{"compound": "Ba2P2Se6", "space_group": "R-3", "method": "r²SCAN+rVV10", "basal-plane hole effective mass [m0]": 0.77, "mh* along c [m0]": 0.84}
{"compound": "BiCrPoO6", "space_group": "P-31c", "method": "r2SCAN", "basal-plane hole effective mass [m0]": 2.7, "mh* along c [m0]": 10}
{"compound": "C8H9BrN2O", "space_group": "P2_1", "method": "r²SCAN+rVV10", "hole effective mass along b [m0]": 1.3, "valence-band hole effective mass at an angle of 3° to a [m0]": 25}
{"compound": "Bi3InS6", "space_group": "Cmc2_1", "method": "r²SCAN+rVV10", "mh* (∥ a) [m0]": 1.1, "mh* along c [m0]": 1.9, "hole effective mass along b [m0]": 4.2}
{"compound": "Tl2Mg3Br8", "space_group": "C2/m", "method": "r²SCAN+rVV10", "valence-band hole effective mass at an angle of 12° to a [m0]": 0.54, "effective mass of holes at 12° to the ab-plane normal [m0]": 1.5, "hole effective mass along b [m0]": 2.9}
{"compound": "KScIn2Cl6", "space_group": "R-3", "method": "r²SCAN+rVV10", "basal-plane hole effective mass [m0]": 4.1, "mh* along c [m0]": 2.5}
{"compound": "CsMgCoH6", "space_group": "P312", "method": "r2SCAN", "basal-plane hole effective mass [m0]": 33}
{"compound": "OsBr2Cl2", "space_group": "Cmmm", "method": "r²SCAN+rVV10", "mh* along c [m0]": 0.52, "mh* (∥ a) [m0]": 5.3, "hole effective mass along b [m0]": 13}